Calculated properties

compound  symmetry  theory  result
Ni<sub>3</sub>Si<sub>2</sub> (nickel silicide)  No. 166  r2SCAN  lowest q = 0 optical phonon frequency ν<sub>opt</sub> (minus sign if imaginary) 78.41 cm^-1
TiCu2Zn  Fm-3m  r2SCAN  partial DOS of Ti 3d states at E<sub>F</sub> per eV and Ti atom 1.01; partial DOS of Cu 3d states at E<sub>F</sub> per eV and Cu atom 0.10; partial DOS of Zn 3d states at E<sub>F</sub> per eV and Zn atom 0.011
MnGaSn  I4/mmm  r2SCAN  magnetic moment per atom 0.0 μB per atom
Nb<sub>2</sub>FeZn intermetallic  No. 65  r²SCAN-L  D(E) averaged from about 0.4 eV below to about 0.4 eV above E<sub>F</sub> 0.919 states/eV per atom